First-principles data

According to PBEsol+DMFT, Y4ZrNbZn6 (C2/m) has an electronic specific-heat coefficient γ of 26.63 mJ/(mol K²).
According to PBEsol+DMFT, C₃Nb₄Zr₂ (P-3m1) has an electronic specific-heat coefficient γ of 18.639 mJ/(mol K²).
At the PBEsol+DMFT level, CoCuRhTa (F-43m) shows an electronic specific-heat coefficient γ of 3.544 mJ/(mol K²).
According to PBEsol+DMFT, a sheet of MoTe2 has an electronic specific-heat coefficient γ of 1.719 mJ/(mol K²).
According to PBEsol+DMFT, PSeV (Immm) has an electronic specific-heat coefficient γ of 11.121 mJ/(mol K²).
At the PBEsol+DMFT level, IrNiScY (F-43m) shows an electronic specific-heat coefficient γ of 5.828 mJ/(mol K²).
At the PBEsol+DMFT level, CuNbSe₂ (P6₃mc) shows an electronic specific-heat coefficient γ of 0.312 mJ/(mol K²).
According to PBEsol+DMFT, CoH₃Sc (Cmcm) has an electronic specific-heat coefficient γ of 4.575 mJ/(mol K²).
Measurements on NbS2 (phase not stated) find a Sommerfeld coefficient of 10.71 mJ/(mol K²). According to PBEsol+DMFT, niobium disulphide (NbS2) (Cm) has an electronic specific-heat coefficient γ of 7.464 mJ/(mol K²).
According to PBEsol+DMFT, a (111)-oriented slab of Hf₃Si (thickness ≈ 7 Å, Ti substituted for the outermost Hf) has an electronic specific-heat coefficient γ of 18.588 mJ/(mol K²).
According to PBEsol+DMFT, Ni₂Si₂Y (I4/mmm) has an electronic specific-heat coefficient γ of 8.990 mJ/(mol K²).
At the PBEsol+DMFT level, CoNi₃Pd (Imm2) (+2.4% [001] uniaxial strain, lateral dimensions fixed) shows an electronic specific-heat coefficient γ of 142.80 mJ/(mol K²).
At the PBEsol+DMFT level, W3VSe8 (P-6m2) (+1.6% biaxial strain in the (10-10) plane, other dimensions held) shows an electronic specific-heat coefficient γ of 15.74 mJ/(mol K²).
At the PBEsol+DMFT level, GeMo₄Sc₄Sn₃ (I4mm) shows an electronic specific-heat coefficient γ of 16.38 mJ/(mol K²).
At the PBEsol+DMFT level, the CoRh₂Ru(11-20) surface (R-3m) (t_film = 4.0 Å) shows an electronic specific-heat coefficient γ of 43.92 mJ/(mol K²).
According to PBEsol+DMFT, a (10-10) film of Ti3In (about 10 Å thick, with Al for the outermost In) has an electronic specific-heat coefficient γ of 17.576 mJ/(mol K²).
According to PBEsol+DMFT, TiIrCo4 (F-43m) (+2.4% uniaxial strain along [001]) has an electronic specific-heat coefficient γ of 87.60 mJ/(mol K²).
At the PBEsol+DMFT level, Cu₂Ni (Cmcm) shows an electronic specific-heat coefficient γ of 4.740 mJ/(mol K²).
At the PBEsol+DMFT level, vanadium monoxide (VO) (P4/nmm) (applied [100]–[001] shear of +0.75%) shows an electronic specific-heat coefficient γ of 5.798 mJ/(mol K²).
At the PBEsol+DMFT level, the CoGeSiTi(100) surface (Pmn2₁) (t_film = 7.6 Å) shows an electronic specific-heat coefficient γ of 9.340 mJ/(mol K²).
According to PBEsol+DMFT, AgCoInPd (Pmmm) (applied [001]–[010] shear of +4.5%) has an electronic specific-heat coefficient γ of 128.28 mJ/(mol K²).
At the PBEsol+DMFT level, calcium nickel nitride (CaNiN) (P4₂/mmc) shows an electronic specific-heat coefficient γ of 5.322 mJ/(mol K²).
According to PBEsol+DMFT, RhSn (P2₁3) has an electronic specific-heat coefficient γ of 1.388 mJ/(mol K²).
According to PBEsol+DMFT, ordered Mo₀.₁₂₅W₀.₈₇₅ (P4/mmm) has an electronic specific-heat coefficient γ of 1.251 mJ/(mol K²).
At the PBEsol+DMFT level, FeIr3Rh (Cm) (remark: not the ground state) shows an electronic specific-heat coefficient γ of 41.845 mJ/(mol K²).
At the PBEsol+DMFT level, O₂PdZn (R-3m) shows an electronic specific-heat coefficient γ of 6.552 mJ/(mol K²).
At the PBEsol+DMFT level, Zr3Mo (P4/nmm) shows an electronic specific-heat coefficient γ of 15.220 mJ/(mol K²).
At the PBEsol+DMFT level, CoNb₃Sb (P2₁/m) shows an electronic specific-heat coefficient γ of 11.825 mJ/(mol K²).
At the PBEsol+DMFT level, Ga₃GeRh₄ (P4/mmm) shows an electronic specific-heat coefficient γ of 7.528 mJ/(mol K²).
According to PBEsol+DMFT, Al₂GaGeRhSc₃Sn (Ima2) has an electronic specific-heat coefficient γ of 7.263 mJ/(mol K²).
At the PBEsol+DMFT level, MnGa2Al6 (P-62m) shows an electronic specific-heat coefficient γ of 7.506 mJ/(mol K²).
At the PBEsol+DMFT level, LaPdSi (I4₁md) shows an electronic specific-heat coefficient γ of 4.050 mJ/(mol K²).